DFT results

crystal, symmetry, method, unit cell volume (hexagonal axes) [Å³], number of formula units Z
Ga5NAs3Sb, R3m, DFT (PBEsol), 643.6, 3